| Crystal | Method | Remark | Thermoelectric power at 300 K [μV K⁻¹] |
|---|---|---|---|
| melt-quenched amorphous Ni0.61Au0.22B0.17 | r²SCAN | a learned potential made the glass; the alloy has partly unmixed; not converged | -5.5 |
| glassy Zr0.63N0.37 | r²SCAN | a learned potential made the glass; some cells are partly ordered; not converged | 0.3 |
| amorphous Ta62Si23B8Ni7 | r²SCAN | a learned potential made the glass; not converged | -0.3 |